AuInSe2 [I-42m]
functional: HSE06
calculated band gap: 2.4 eV